Crystal	Space group	Theory	Result
ZrSe3	No. 11	r2SCAN+D3(BJ)	volume of the conventional unit cell 191.6 Å³; number of formula units Z 2
SrClBr	No. 129	DFT-r2SCAN	volume of the conventional unit cell (Z = 2) 186.9 Å³